According to DFT-r2SCAN, Cu4 In1 Mn1 (P6₃mc) has a cell volume of 164.6 Å³, a number of atoms in the cell of 12 and a volume per atom of 13.72 Å³.

According to DFT (LDA), ordered W₀.₅Mo₀.₅Ru (I4/mmm) has a cell volume of 112.9 Å³ and a number of atoms in the cell of 8.

According to DFT (LDA), bismuth telluroiodide (P3m1) has a cell volume (3 atoms) of 108.5 Å³ and a volume per atom of 36.17 Å³.

At the DFT-r2SCAN level, LaAlF6 (Fm-3m) shows a cell volume of 567.7 Å³ and a number of formula units Z of 4.

According to DFT-r2SCAN, Mn1 Mo1 P1 (Pnma) has a cell volume of 152.5 Å³, a number of atoms in the cell of 12 and a volume per atom of 12.71 Å³.

According to DFT-r2SCAN, SrCa2Ge2O7 (I4/mmm) has a cell volume of 273.8 Å³, a number of formula units Z of 2 and a volume per atom of 11.41 Å³.

At the BEEF-vdW level, ordered Mg₀.₄Zn₀.₆O (Cm) shows a cell volume (20 atoms) of 249.1 Å³ and a volume per atom of 12.45 Å³.

According to DFT-r2SCAN, Hf1 N3 V2 (P2₁/m) has a cell volume (Z = 2) of 117.9 Å³.

At the DFT-r2SCAN level, Br5 Cs2 I1 Ti1 (I4mm) shows a cell volume (Z = 2) of 664.4 Å³ and a volume per atom of 36.91 Å³.

At the r2SCAN+rVV10 level, RbNiBr3 (P63/mmc) shows a cell volume of 546.0 Å³ and a number of formula units Z of 4.

At the PBE+D3(BJ) level, simple cubic arsenic shows a cell volume of 19.68 Å³, a number of atoms in the cell of 1 and a volume per atom of 19.68 Å³.

According to SCAN+rVV10, Ag2GaAsSe4 (I-4) has a cell volume of 415.3 Å³, a number of formula units Z of 2 and a volume per atom of 25.96 Å³.